Calculated properties

Formula & Space group & Case & Method & Remark & Result \\
\hline
Hg$_4$SSe$_2$Te & R3m & - & PET-MAD-S 1.6 (machine-learned potential) & - & volume 30.2 Å³ per atom \\
(101)-oriented eta-Mn$_3$N$_2$ surface & I4/mmm & 10.9 Å film & PBEsol & not the ground state; doubtful: the cells may be in different spin or electronic states, so their differences needn't come from the stated change & magnetic moment 0.67 μB per atom \\
CuPtLa & P6$_3$/mmc & - & r2SCAN & - & states at the Fermi level 0.59 per eV per atom \\
BaCr$_2$P$_4$O$_{14}$ & P$\bar{1}$ & - & r2SCAN+U & - & distance to the next valence band of its spin 0.00 eV \\
InSBr & C2/m & - & HSE06+D3 & - & lowest optical phonon at the zone centre (negative if imaginary) 33.35 cm⁻¹ \\
CoMgTeO$_6$ & P$\bar{3}$1c & - & r2SCAN+U & - & energy above hull 46 meV/atom; density 5.37 g/cm³; formation energy with spin-orbit coupling -1.535 eV/atom \\
C$_{10}$H$_{13}$Cl$_2$NO$_4$ & P$\bar{1}$ & - & r2SCAN+rVV10 & - & mean Bader charge (C) 0.43 e; mean Bader charge (H) 0.16 e; mean Bader charge (O) -1.19 e; mean Bader charge (N) -1.12 e; mean Bader charge (Cl) -0.23 e \\
PbCo$_2$Zr$_2$ & Cmmm & - & r2SCAN & - & largest atomic moment 1.25 μB; magnetisation 0.00 T; size of the spin polarisation at Fermi level 0.00 %; lead of parallel spins over the best other order -13 meV per magnetic atom \\
Tl3AgCr4O14 & C2/c & - & r2SCAN & - & electrons per atom (filled shells, Cr 3d) 3.9; band centre from the valence band top (filled shells, Cr 3d) -4.42 eV; electrons per atom (filled shells, O 2p) 4.6; band centre from the valence band top (filled shells, O 2p) -3.04 eV \\
Pt$_3$Hf$_2$Sc & Pmmn & - & r2SCAN & - & states at the Fermi level per eV per atom of its element (Sc 3d) 0.56; states at the Fermi level per eV per atom of its element (Hf 5d) 0.59; states at the Fermi level per eV per atom of its element (Pt 5d) 0.19 \\
TiPbLi$_2$Cl$_8$ & P$\bar{1}$ & - & r2SCAN+rVV10 shifted to the HSE06 gap & - & refractive index at 589 nm (at 32° from b) 1.99; refractive index at 589 nm (at 30° from a) 2.16; refractive index at 589 nm (at 6° from c) 2.42 \\
Al$_2$O$_3$ & R$\bar{3}$c & interstitial Ta diffusion, corundum, q=+2, unpaired electrons: 1 & HSE06 & - & migration barrier (along [0 0 1]) 2.84 eV \\
ZnNb$_5$Sb$_2$ & I4/mcm & - & r2SCAN & - & nearest neighbours (Nb–Nb) 2.60 Å; nearest neighbours (Zn–Zn) 2.60 Å; nearest neighbours (Nb–Zn) 2.76 Å; nearest neighbours (Nb–Sb) 2.80 Å \\
beta-MoMgO$_4$ & - & - & r2SCAN & - & electronic permittivity by r2SCAN 3.17 \\
Ti3Pt4Bi2Sb2 & I-42m & - & HSE06 & - & calculated least direct gap 1.60 eV; calculated band gap with spin-orbit coupling 0.91 eV; calculated least direct gap with spin-orbit coupling 1.50 eV \\
Al$_3$AuPt$_4$La$_2$ & P$\bar{4}$m2 & - & r2SCAN & - & density 11.2 g/cm³ \\
MoAl$_2$Sr$_3$O$_9$ & P$\bar{3}$m1 & at 300 K & r2SCAN & - & cubic forces at classical thermal displacements percent of harmonic 12; four phonon percent of heat carrying phonons scattering 7; tunnelling percent of conductivity 10 \\
In$_2$Ni$_6$Sc$_3$ & Im$\bar{3}$m & - & r2SCAN & - & plasma frequency 2.15 eV; rms Fermi velocity 2.19 ×10⁵ m/s; resistivity times mean free path 25.4 ×10⁻¹⁶ Ω m² \\
Ir2ZnGe & P4/mmm & - & r2SCAN & - & interband ε2 (0.5 eV) 32; interband ε2 (0.75 eV) 26; interband ε2 (1 eV) 28; interband ε2 (1.25 eV) 26; interband ε2 (1.5 eV) 22; interband ε2 (2 eV) 18 \\
Rh$_2$Ni$_5$Ta & Pbam & - & r2SCAN & - & sizes of spin moments (with spin-orbit coupling, Rh) 0.33 μB; net spin moment (with spin-orbit coupling) 3.36 μB per formula unit \\
C$_4$H$_8$BF$_4$N$_5$ & P$\bar{1}$ & - & r2SCAN + spin-orbit coupling & - & r2SCAN gap with the coupling 4.22 eV \\
Sr2LaZn2 & P4/mbm & - & r2SCAN & - & elastic constant (C11) 46.1 GPa; elastic constant (C12) 26.0 GPa; elastic constant (C13) 16.6 GPa; elastic constant (C33) 51.1 GPa; elastic constant (C44) 22.1 GPa; elastic constant (C66) 15.1 GPa \\
amorphous silicon-arsenic-selenium (45 at.% Si, 25 at.% As and 30 at.% Se) & - & - & r2SCAN & a learned potential made the glass & static dielectric constant 10.7 \\
InCuLa & P$\bar{6}$2m & - & r2SCAN & - & mean phonon frequency (La) 93 cm-1; mean phonon frequency (Cu) 111 cm-1; mean phonon frequency (In) 104 cm-1 \\
Al$_4$Gd$_4$O$_{11}$ & P1 & - & r2SCAN & - & largest spin moment within a sphere 6.87 μB \\
Ga$_{15}$InMg$_4$ & P4/mmm & - & r2SCAN & - & electrons per atom (filled shells, In 5s) 1.1; band centre from the Fermi level (filled shells, In 5s) -4.72 eV; electrons per atom (filled shells, In 5p) 1.7; band centre from the Fermi level (filled shells, In 5p) -4.71 eV; electrons per atom (filled shells, Ga 4s) 1.3; band centre from the Fermi level (filled shells, Ga 4s) -5.56 eV \\
TeSe & P1 & - & r2SCAN+rVV10 & - & magnetic moment 0.00 μB per atom \\
Mg2CdO3 & P-3m1 & at 600 K & r2SCAN & - & lattice thermal conductivity (a) 5.6 W/(m K); lattice thermal conductivity (b) 5.6 W/(m K); lattice thermal conductivity (c) 3.7 W/(m K) \\
IrPS & P2$_1$3 & - & r2SCAN & signs depend on the cell's orientation & Pockels coefficient (r41) -0.01 pm/V \\
Mg8In2Bi & C2/m & - & r2SCAN & - & absorption of a small sphere in water (400 to 700 nm) 7.9 μm²/μm³; absorption of a small sphere in water (700 to 1350 nm) 2.1 μm²/μm³ \\
ZnCaSrS$_3$ & C2/c & - & rev-vdW-DF2 & - & hole mass (harmonic mean over directions) 0.519 m_e \\
NpTlNa$_2$S$_4$ & P2/m & - & r2SCAN & - & electron effective mass 3.80 electron masses \\